Calculations on FeB<sub>2</sub>(100) (Pnma, no. 62) (top layer 2 B, then Fe) with r2SCAN yield a γ<sub>surf</sub> of 2.85 J/m2. Calculations on Sc2MnSi3 (P63/mmc) with r2SCAN yield a Sc 3d PDOS per atom integrated over occupied states of 2.0, a barycentre of the filled part of the Sc 3d band referenced to the Fermi energy of -2.25 eV, a Mn 3d PDOS per atom integrated over occupied states of 6.0, a barycentre of the filled part of the Mn 3d band referenced to the Fermi energy of -2.29 eV, a Si 3p PDOS per atom integrated over occupied states of 3.0 and a barycentre of the filled part of the Si 3p band referenced to the Fermi energy of -4.36 eV. With r2SCAN, we obtain for Ti<sub>2</sub>Pt<sub>4</sub>Cu<sub>3</sub> (C2/m, no. 12) a mean atomic volume of 14.0 Å3/atom. Calculations on interstitial He in Zr<sub>3</sub>TiO (Pm-3m, no. 221) with r2SCAN yield an interstitial helium binding energy of -2.56 eV, a volume occupied by a single inserted He atom of 5.4 Å3 and a net cell magnetic moment change ΔM for one added He atom of 0.00 μB. Calculations on Cu2ZnSiTe3S (Cm) with r2SCAN yield an elastic stiffness C11 of 104 GPa, an elastic stiffness C12 of 28.5 GPa, an elastic stiffness C13 of 50.5 GPa, an elastic stiffness C22 of 112 GPa, an elastic stiffness C23 of 49.7 GPa and an elastic stiffness C33 of 87.2 GPa. With r²SCAN+rVV10, we obtain for NaAgNpSe<sub>3</sub> (Cmcm, no. 63) a magnetic moment of 0.00 μ_B/atom. With r²SCAN+rVV10, we obtain for Na<sub>2</sub>Y<sub>2</sub>NpSe<sub>6</sub> (C2/m, no. 12) an Y 4d PDOS per atom integrated over occupied states of 1.8, a Np 6d PDOS per atom integrated over occupied states of 2.3, a Np 5f PDOS per atom integrated over occupied states of 3.9, a VBM-referenced center of mass of the occupied Np 5f partial DOS of -0.47 eV, a Se 4p PDOS per atom integrated over occupied states of 4.7 and a VBM-referenced center of mass of the occupied Se 4p partial DOS of -1.56 eV. With RPA@PBEsol, we obtain for Ru<sub>2</sub>Pt (P-6m2, no. 187) (remark: doubtful: it includes the strain energy of another functional's geometry) a ΔE<sub>f</sub> of 0.03 eV per atom. With r²SCAN+rVV10, we obtain for C<sub>16</sub>H<sub>2</sub>Br<sub>2</sub>F<sub>10</sub>N<sub>4</sub> (P-1, no. 2) an abs(C<sub>Q</sub>) for Br of 595 MHz and a highest Br NQR frequency of 300 MHz. With PET-OMat-S (machine-learned potential), we obtain for MgPd2Sn (Fm-3m) a frequency of the lowest Γ-point optical mode (negative values denote imaginary frequencies) of 88.59 cm^-1. With r2SCAN, we obtain for FeNiP<sub>6</sub> (C2/m, no. 12) a Fe 3d partial density of states at the Fermi level per eV per Fe atom of 0.034, a Ni 3d partial density of states at the Fermi level per eV per Ni atom of 0.083 and a P 3p partial density of states at the Fermi level per eV per P atom of 0.022. With r2SCAN, we obtain for Cu<sub>8</sub>TeS<sub>5</sub> (F-43m, no. 216) a shortest Cu–S bond length of 2.25 Å and a shortest Cu–Te bond length of 2.53 Å. Calculations on AcSbS (P4/nmm) with r²SCAN+rVV10 yield a theoretical fundamental gap including spin–orbit effects of 0.00 eV. With r²SCANh, we obtain for Cr<sub>2</sub>S<sub>3</sub>Se (P3m1, no. 156) (P = 4 GPa) a theoretical band gap of 0.56 eV. With r2SCAN, we obtain for ZrFe<sub>5</sub>P<sub>3</sub> (Pnma, no. 62) a mean atomic volume of 12.2 Å3/atom. Calculations on MgCd3Te4 (Fmm2) with r2SCAN yield a mean atomic volume of 34.9 Å3/atom. With r2SCAN, we obtain for Ta<sub>5</sub>B<sub>2</sub>P (I4/mcm, no. 140) a Drude plasma energy ħΩ_p of 3.48 eV, a r.m.s. Fermi speed of 5.99 ×10⁵ m/s, a ρ<sub>0</sub> × λ of 25.8 ×10⁻¹⁶ Ω m², a lowest Drude plasma frequency of 3.44 eV, a largest principal plasma frequency of 3.58 eV and a ρλ product along the best axis of 23.6 ×10⁻¹⁶ Ω m². With r2SCAN, we obtain for Mn<sub>2</sub>Co (C2/m, no. 12) (remark: metallic, and in good metals electrons carry most of the heat) a ratio of bulk to shear moduli (K/G) of 1.75, a longitudinal wave velocity of 5.22 km s⁻¹, a transverse sound velocity of 2.97 km s⁻¹, a mean sound speed of 3.30 km s⁻¹, a Debye temperature T<sub>D</sub> of 423 K and a κ<sub>min</sub> of 1.1 W m⁻¹ K⁻¹. With r2SCAN, we obtain for Sr<sub>3</sub>Au<sub>3</sub>Ge<sub>2</sub> (Cmcm, no. 63) a real part of the dielectric function at 633 nm of -1.8 and an optical dielectric constant (imaginary part, 633 nm) of 17. With r²SCAN+U, we obtain for Mg<sub>2</sub>CoTa<sub>2</sub>O<sub>8</sub> (C2/c, no. 15) a lattice vibrational free energy at 50 K of 71 meV/atom, a lattice vibrational free energy at 100 K of 69 meV/atom, a lattice vibrational free energy at 200 K of 62 meV/atom, a lattice vibrational free energy at 298 K of 47 meV/atom, a lattice vibrational free energy at 600 K of -34 meV/atom and a lattice vibrational free energy at 1000 K of -196 meV/atom. With LDA, we obtain for ScNbP (Pnma, no. 62) a K<sub>0</sub> of 160 GPa. Calculations on Y<sub>3</sub>PtSi<sub>3</sub> (C2/m, no. 12) with r2SCAN yield a ρλ along the worst axis of 33.1 ×10⁻¹⁶ Ω m². With r2SCAN, we obtain for Zr<sub>4</sub>NiGa (I422, no. 97) a ΔE<sub>f</sub> of -0.38 eV per atom. Calculations on Ag on ZnS(001) with r2SCAN yield an interfacial energy σ of 1.04 J/m2.